## Th2ZnN3 (Immm)
DFT-r2SCAN results
unit cell volume: 179.0 Å³
number of atoms in the cell: 12

## Ga₂AlSe₃ (P3̄1m, trigonal)
r2SCAN+rVV10 results
unit cell volume: 297.4 Å³
number of atoms in the cell: 12
volume per atom: 24.78 Å³

## Ta₅V₂ (R3̄m, rhombohedral)
DFT-HSE06 results
volume of the conventional unit cell (hexagonal axes): 351.7 Å³
number of atoms in the cell: 21
volume per atom: 16.75 Å³

## FrCrS₂ (R3̄m, rhombohedral)
DFT-r2SCAN results
unit-cell volume (hexagonal axes): 287.5 Å³
number of formula units Z: 3